r²SCAN predicts that monoclinic strontium silver gold silicide Sr2AgAu6Si (C2/m, No. 12) has a reflectance (450 nm) of 57 %, a reflectance (550 nm) of 58 %, a reflectance (633 nm) of 64 % and a reflectance (650 nm) of 65 %.

r²SCAN gives CrNiRuRh (Pmmm) a reflectance (450 nm) of 69 %, a reflectance (550 nm) of 68 %, a reflectance (633 nm) of 67 % and a reflectance (650 nm) of 67 %.

r²SCAN gives cubic intermetallic MgFeRhPd (F-43m, No. 216) a reflectance (450 nm) of 57 %, a reflectance (550 nm) of 53 %, a reflectance (633 nm) of 55 % and a reflectance (650 nm) of 55 %.

r²SCAN predicts that tetragonal intermetallic LaAgGa5 (P4/mmm, No. 123) has a reflectance (450 nm) of 65 %, a reflectance (550 nm) of 73 %, a reflectance (633 nm) of 72 % and a reflectance (650 nm) of 72 %.

r²SCAN gives tetragonal intermetallic Ti3Rh4Cu (P4/mmm, No. 123) a reflectance (450 nm) of 56 %, a reflectance (550 nm) of 52 %, a reflectance (633 nm) of 52 % and a reflectance (650 nm) of 52 %.

r²SCAN gives orthorhombic rhodium tin silicide Rh2SnSi (Pmmn, No. 59) a reflectance (450 nm) of 45 %, a reflectance (550 nm) of 51 %, a reflectance (633 nm) of 50 % and a reflectance (650 nm) of 51 %.

r²SCAN gives orthorhombic intermetallic MgNi6Ga5 (Cmmm, No. 65) a reflectance (450 nm) of 39 %, a reflectance (550 nm) of 42 %, a reflectance (633 nm) of 44 % and a reflectance (650 nm) of 45 %.

r²SCAN gives orthorhombic intermetallic ZrPtZn (Cmcm, No. 63) a reflectance (450 nm) of 45 %, a reflectance (550 nm) of 49 %, a reflectance (633 nm) of 54 % and a reflectance (650 nm) of 54 %.